trigonal SiO2(10-10)/SiS2(100) interface by r2SCAN+rVV10 => shortest distance across 1.64 Å